First-principles data

According to r2SCAN+U, Hf2MoO6 in P-1, No. 2 has a crystal density of 9.06 g/cm3 and an energy relative to the most stable decomposition products of 76 meV/atom. According to PBE+D3, disodium trititanate in P21/m, No. 11 has an enthalpy of formation of -2.8 eV/atom. When it is measured, the formation enthalpy is -850 kcal/mol (298 K). At the DFT (r2SCAN) level, Ba2PdSn3 in Fmmm, No. 69 shows a distance between the nearest palladium and tin atoms of 2.64 Å and a distance between the nearest barium and tin atoms of 3.69 Å. At the r2SCAN+U level, CaMnF4 in P4/nbm, No. 125 shows a distance between the nearest manganese and fluorine atoms of 2.08 Å and a distance between the nearest calcium and fluorine atoms of 2.34 Å. According to r2SCAN with the coupling to phonons, PdAu4Be5 in P4/mmm has an electronic specific heat coefficient γ calculated with r2SCAN of 10.18 mJ/(mol K²). At the r2SCAN with HSE06 band edges level, interstitial H in MgZn4S5 in P3m1 shows an ε(−/+) − Ev of 1.80 eV and an Ec − ε(−/+) of 1.65 eV. At the r2SCAN+rVV10 level, TlTbSe2 in R-3m, No. 166 (absolute temperature 300 K) shows a median free path of the heat carriers of 9.4 nm, a median vg (heat carriers) of 1.6 km/s and a median lifetime of heat-carrying phonons of 7.0 ps. According to DFT (r2SCAN), Pt2AuB in R3m has an average net Bader charge per Pt atom of -0.19 e, an average net Bader charge per Au atom of -0.09 e and an average net Bader charge per B atom of 0.47 e.